PBE predicts that the sodium iron arsenide NaFe$_{4}$As$_{12}$ (Im$\bar{3}$) (remark: other calculations of this phase find no net moment) has a magnetic moment of 2.84 μB/formula unit. r2SCAN+rVV10 predicts that the potassium palladium neptunium telluride KPdNpTe$_{3}$ (P2$_{1}$/m) has a magnetic moment of 0.00 μB/formula unit. r2SCAN gives the niobium vanadium carbide Nb$_{2}$VC$_{2}$ (Immm) a magnetic moment of 0.00 μB/formula unit. r2SCAN+rVV10 predicts that ErH2(BH4) (P21/m, #11) (remark: 4f moments left out) has a magnetic moment of 0.00 μB/formula unit. r2SCAN predicts that RhOF (Pmn2$_{1}$) has a magnetic moment of 0.00 μB/formula unit. r2SCAN+rVV10 predicts that the mercury zinc telluride Hg$_{2}$ZnTe$_{3}$ (Cc) has a magnetic moment of 0.00 μB/formula unit. r2SCAN+U gives the gallium molybdenum oxide Ga$_{3}$MoO$_{6}$ (Cm) a magnetic moment of 0.00 μB/formula unit. PBE gives intermetallic LaMnNi$_{4}$Sn (P6$_{3}$/mmc) (remark: another spin order may be lower) a magnetic moment of 3.68 μB/formula unit.